First-principles data

Y2Mo3O12 [Pba2], N-for-O substitution (N_O), site 4c at 0.01 0.37 0.43, in the growth that favours it most / r²SCAN with HSE06 band edges / formation energy with Fermi level at valence band top (charge +1) 2.57 eV / formation energy with Fermi level at valence band top (charge 0) 3.51 eV / formation energy with Fermi level at valence band top (charge -1) 5.85 eV
melt-quenched amorphous Hf0.49Zr0.29Al0.22O1.89 / r²SCAN+rVV10 (remark: a learned potential made the glass) / density 7.20 g/cm³
SrCuF4 [I4/mcm], (1 1 2) surface plane, top layer F, then 2 F, F and Sr2Cu2 / r2SCAN / computed gap at face 0.79 eV
a-Fe0.64Ni0.11B0.25 / r2SCAN (remark: a learned potential made the glass) / density 7.387 g/cm³ / mean coordination 12.03 / mean bond length 2.434 Å / formation energy -0.012 eV/atom
Ba2Zn2O2TeSe [P3m1], at 300 K / r2SCAN / lattice thermal conductivity 2.8 W/(m K) / isotopically pure lattice thermal conductivity 2.9 W/(m K) / lattice thermal conductivity in 100 nm grains 2.1 W/(m K) / lattice thermal diffusivity 1.8 mm²/s / isochoric heat capacity 1.56 MJ/(m³ K) / heat capacity weighted anharmonic linewidth percent of frequency 2.4
Bi6TeO12 [R-3], holes / HSE06 with spin–orbit coupling / Seebeck coefficient at 300 K (doping 1e+18 per cm³) 641 μV/K / Seebeck coefficient at 300 K (doping 1e+19 per cm³) 443 μV/K / Seebeck coefficient at 300 K (doping 1e+20 per cm³) 250 μV/K / Seebeck coefficient at 300 K (doping 1e+21 per cm³) 93 μV/K
monoclinic Tb2O3 / r2SCAN / electron density of states mass 1.1 m_e / effective density of conduction states at 300 K 3e+19 per cm³ / distance to the next conduction band 0.71 eV / hole mass 3.6 m_e / hole density of states mass 4.8 m_e / effective density of valence states at 300 K 2.7e+20 per cm³
Sn2GeC5 [P3m1] / r2SCAN / density of states within about 0.2 eV of the Fermi level 0.042 states/eV per atom